BaZn2Al6 (space group P4/mmm) by DFT (r2SCAN) → interband part of Im ε(ω) at a photon energy of 3 eV 10, interband part of Im ε(ω) at a photon energy of 5 eV 2.7